| crystal | space group | system | measured | functional | result |
|---|---|---|---|---|---|
| strontium titanium trioxide (SrTiO₃) | R3̄ | (101̄1) surface plane, 4.4-Å-thick slab | bulk SrTiO3 (cubic perovskite, Pm-3m): smallest direct gap = 3.75 eV (Γ-Γ) | hybrid DFT (HSE06) | calculated smallest valence-to-conduction band gap at the same k-point 4.811 eV |
| CsAcSe₂ | P6₃/mmc | at the lattice parameters of CsAcS₂ | - | DD-r²SCANH | calculated smallest valence-to-conduction band gap at the same k-point 3.964 eV |
| Cd3STe2 | Imm2 | -3% biaxial strain in the (001) plane | - | hybrid DFT (HSE06) | calculated smallest valence-to-conduction band gap at the same k-point 1.292 eV; total energy per atom referenced to zero strain 8.448 meV per atom; average of the two in-plane principal stresses (tension taken as positive) -1.456 GPa |
| InGa₅TeSe₅ | Cm | - | - | HSE12s | calculated smallest valence-to-conduction band gap at the same k-point 1.632 eV |